Computed values

[r²SCAN] ScAuZnIn in F-43m, No. 216: interband contribution to ε_2 at 3 eV = 12, interband contribution to ε_2 at 5 eV = 7.8
[r²SCAN] BaIn4Ga3 in P4/mmm, No. 123: R(450 nm) = 68 %, R(550 nm) = 64 %, R(633 nm) = 63 %, R(650 nm) = 63 %